crystal  symmetry  method  result
tetragonal Ca2 K1 Rb1 Sb2  P4mm  vdW-DF2  conventional cell volume 251.8 Å³; number of formula units Z 1
alpha-quartz SiO2  -  r2SCAN  unit cell volume 113.6 Å³; number of formula units Z 3
tetragonal B1 F4 Rb1  P4/mbm  PBE  volume of the unit cell 153.6 Å³; number of atoms in the cell 12; volume per atom 12.80 Å³
cubic Pt6 Sb1 Zn1  Fm-3m  r2SCAN  unit-cell volume 500.5 Å³; number of formula units Z 4; volume per atom 15.64 Å³
monoclinic Cd1 Hg2 S1 Se1 Te1  P21  PET-OMAD-S (machine-learned potential)  cell volume 349.6 Å³; number of atoms in the cell 12
trigonal Ac1 Ga1 O6 Te1  P312  r2SCAN  cell volume (9 atoms) 126.0 Å³
monoclinic Ag1 Au2 Pt1  P2/m  MACE-MPA-0 (machine-learned potential)  unit-cell volume 207.2 Å³; number of atoms in the cell 12
cubic Au2 Hf1 Zn1  Fm-3m  PBEsol  volume of the conventional unit cell (Z = 4) 273.1 Å³
rock-salt YSe  -  WC  cell volume (8 atoms) 184.7 Å³
orthorhombic Si4 Ta1 Ti1  Amm2  PBEsol  volume of the unit cell 171.0 Å³; number of formula units Z 2
monoclinic Cu2 Se3 Si1  Cc  r2SCAN  cell volume V 496.1 Å³; number of formula units Z 4; volume per atom 20.67 Å³
trigonal Co5 Hf4 Li1 Sb4 Te2 Ti1  P3m1  r2SCAN  cell volume V (Z = 1) 323.7 Å³; volume per atom 19.04 Å³
monoclinic Bi3 Mn4  C2/m  PBEsol  cell volume V (28 atoms) 549.8 Å³; volume per atom 19.64 Å³
trigonal Te  P3121  optB88-vdW  unit cell volume 104.1 Å³; number of atoms in the cell 3
orthorhombic Co1 O8 Sr4 V1  Pmmn  PBE+U  cell volume V (Z = 2) 381.1 Å³; volume per atom 13.61 Å³
monoclinic C7H4Br2O  P21  r²SCAN+D3(BJ)  cell volume V 368.5 Å³; number of atoms in the cell 28